Calculated properties

Task: estimate the GGA-PBE result for AgBaGdTe3 (Cmcm).
Answer: unit cell volume 799.4 Å³ and number of atoms in the cell 24

Q: What does GGA-PBE give for In5PAs2Sb2 (Cm)?
A: The unit cell volume is 630.6 Å³ and the number of formula units Z is 2.

Task: estimate the PET-OMat-S (machine-learned potential) result for Ti2NiAg (P4mm).
Answer: cell volume (4 atoms) 61.45 Å³ and volume per atom 15.36 Å³

Q: What does vdW-DF-cx give for β-GaSe?
A: The volume of the conventional unit cell is 198.9 Å³ and the number of formula units Z is 4.

Task: estimate the GGA-PBE result for K2LiAlSb2 (Ibam).
Answer: cell volume 735.1 Å³ and number of atoms in the cell 24

Q: What does r²SCAN give for SrLa8Zr7N16 (R-3m)?
A: The cell volume V (hexagonal axes, Z = 3) is 1445 Å³.

Q: What does rev-vdW-DF2 give for ScOCl (Pmmn)?
A: The unit cell volume is 111.3 Å³ and the number of atoms in the cell is 6.

Task: estimate the GGA-PBEsol result for IrPt (Pmma).
Answer: conventional cell volume 58.50 Å³, number of atoms in the cell 4 and volume per atom 14.62 Å³

Task: estimate the r²SCAN result for MgZnCd2Te2Se2 (Cm).
Answer: unit cell volume (16 atoms) 476.7 Å³

Task: estimate the r²SCAN result for TiIrO4 (Cmmm).
Answer: unit cell volume (12 atoms) 127.2 Å³

Q: What does TM give for Ta2Nb3 (Fmmm)?
A: The cell volume (20 atoms) is 357.7 Å³.

Task: estimate the LDA result for chalcopyrite MgSiN2 (I-42d).
Answer: unit cell volume (16 atoms) 167.1 Å³

Task: estimate the GGA-PBEsol result for HfAu4Hg (C2/m).
Answer: conventional cell volume (Z = 2) 219.0 Å³ and volume per atom 18.25 Å³

Task: estimate the PET-MAD-S 1.6 (machine-learned potential) result for Pb2GeSn (Pmm2).
Answer: unit cell volume (8 atoms) 281.2 Å³ and volume per atom 35.15 Å³

Q: What does PET-MAD-S 1.6 (machine-learned potential) give for Rh6CoNiAl8 (I4/mmm)?
A: The cell volume V is 411.6 Å³ and the number of formula units Z is 2.

Task: estimate the r²SCAN result for Zn2Al (Cmmm).
Answer: unit cell volume (Z = 4) 180.3 Å³

Task: estimate the r2SCANh result for chalcopyrite CuGaTe2.
Answer: conventional cell volume 435.8 Å³ and number of formula units Z 4

Q: What does r²SCAN give for Li2WF6 (P312)?
A: The conventional cell volume is 97.31 Å³ and the number of formula units Z is 1.

Q: What does r²SCAN give for NbAs2 (C2/m)?
A: The cell volume V is 218.6 Å³ and the number of atoms in the cell is 12.

Task: estimate the GGA-PBEsol result for Hf4Zr2CoBi2 (Amm2).
Answer: volume of the unit cell (18 atoms) 377.6 Å³ and volume per atom 20.98 Å³

Q: What does r²SCAN give for Ag3Au2In2 (C2/m)?
A: The conventional cell volume (Z = 2) is 262.9 Å³.

Q: What does vdW-DF-C09 give for ScIn2AlO6 (R3)?
A: The unit cell volume (hexagonal axes, Z = 3) is 344.8 Å³.

Task: estimate the GGA-PBE result for HfW2MoN4 (P-3m1).
Answer: cell volume V (8 atoms) 84.57 Å³

Q: What does r²SCAN give for Zr5C4O (R-3m)?
A: The unit cell volume (hexagonal axes, 30 atoms) is 388.3 Å³.

Task: estimate the MACE-MPA-0 (machine-learned potential) result for Mg3NiPd2 (P4/mmm).
Answer: volume of the conventional unit cell 92.63 Å³ and number of formula units Z 1

Q: What does PET-MAD-S 1.6+D3(BJ) (machine-learned potential) give for HfSiSe (P4/nmm)?
A: The unit-cell volume is 108.0 Å³ and the number of atoms in the cell is 6.

Q: What does GGA-PBEsol give for Pb3CdSSe3 (R3m)?
A: The volume of the conventional unit cell (hexagonal axes) is 625.4 Å³, the number of formula units Z is 3 and the volume per atom is 26.06 Å³.

Q: What does r2SCAN+rVV10 give for normal spinel ZnFe2O4?
A: The unit cell volume (56 atoms) is 592.5 Å³.

Q: What does r²SCAN give for alpha-MgSO4?
A: The cell volume (24 atoms) is 261.7 Å³.

Task: estimate the GGA-PBEsol result for Pb4CdS3Se2 (R3m).
Answer: cell volume (hexagonal axes) 761.8 Å³ and number of formula units Z 3

Task: estimate the SG4 result for ordered Sn0.25Si0.25Ge0.5 (P3m1).
Answer: volume of the unit cell 294.9 Å³, number of atoms in the cell 12 and volume per atom 24.57 Å³

Task: estimate the r²SCAN result for Na2AcCmPo4 (I-4m2).
Answer: cell volume V 599.8 Å³ and number of atoms in the cell 16